3R-WS2 [R3m]
functional: PET-OMAD-S+D3(BJ) (machine-learned potential)
unit cell volume (hexagonal axes): 148.1 Å³
number of formula units Z: 3

LaRuSi3 [I4mm]
functional: mBEEF
unit cell volume: 176.7 Å³
number of formula units Z: 2

SnGeSi14 [P-4m2]
functional: GFN1-xTB (tight binding)
unit cell volume: 361.9 Å³
number of formula units Z: 1
volume per atom: 22.62 Å³

KGaSi [P-6m2]
functional: PBEsol+D3(BJ)
unit cell volume (Z = 1): 77.01 Å³

AuSb2Xe2F12 [P-1]
functional: r2SCAN+rVV10
unit cell volume (Z = 1): 299.0 Å³

ScLa2AlO6 [R3]
functional: DFT-PBE
unit cell volume (hexagonal axes): 409.4 Å³
number of atoms in the cell: 30

Nb2Ru [Fmmm]
functional: DFT-HSE06
unit cell volume: 195.9 Å³
number of formula units Z: 4

IrPt3 [P4/mmm]
functional: DFT-PBEsol
unit cell volume (Z = 1): 59.19 Å³

TlGaPAs [Pmm2]
functional: PET-MAD-S 1.6 (machine-learned potential)
unit cell volume (4 atoms): 100.5 Å³

CdSb4 [P2_1/c]
functional: DFT (LDA)
unit cell volume: 308.4 Å³
number of atoms in the cell: 10
volume per atom: 30.84 Å³

Ba2MgZnGe2 [P-4m2]
functional: SevenNet-l3i5 (machine-learned potential)
unit cell volume: 171.3 Å³
number of atoms in the cell: 6

Li2PtH4 [I4/mmm]
functional: MACE-MPA-0 (machine-learned potential)
unit cell volume (Z = 2): 139.4 Å³

CdZr3Se3S4 [R-3]
functional: r2SCAN+rVV10
unit cell volume (hexagonal axes): 1660 Å³
number of atoms in the cell: 66
volume per atom: 25.15 Å³

Zr5Ga2C3 [R-3m]
functional: DFT-HSE06
unit cell volume (hexagonal axes, 30 atoms): 484.2 Å³

CdZnGeO4 [Pmc2_1]
functional: DFT-PBEsol
unit cell volume (Z = 2): 164.6 Å³

Ta5Ag [P2/m]
functional: DFT-PBEsol
unit cell volume: 104.8 Å³
number of atoms in the cell: 6

Ag8Ga7MoO16 [R-3m]
functional: DFT-HSE06
unit cell volume (hexagonal axes, Z = 3): 1181 Å³

MoTiSiGe3 [C2]
functional: DFT-r2SCAN
unit cell volume: 180.6 Å³
number of formula units Z: 2
volume per atom: 15.05 Å³

ZnPdScF7 [P2_1/c]
functional: DFT-r2SCAN
unit cell volume (80 atoms): 952.0 Å³

Ba2Cu3O4F2 [I4/mmm]
functional: r2SCAN+U
unit cell volume: 321.0 Å³
number of formula units Z: 2

Fe2CoSi [C2/m]
functional: r2SCAN+rVV10
unit cell volume: 88.43 Å³
number of formula units Z: 2
volume per atom: 11.05 Å³

In6NSb5 [Pmmm]
functional: PET-OMat-S (machine-learned potential)
unit cell volume (12 atoms): 316.3 Å³
volume per atom: 26.36 Å³

TaCoIr [P63/mmc]
functional: DFT-r2SCAN
unit cell volume: 83.40 Å³
number of formula units Z: 2

Ba2Tl2O5 [Ima2]
functional: DFT-r2SCAN
unit cell volume: 656.6 Å³
number of formula units Z: 4